r2SCAN meta-GGA run on IrCuS4 in P2/m finished: mean bond length between the Cu site and its 4 nearest neighbours = 2.254 Å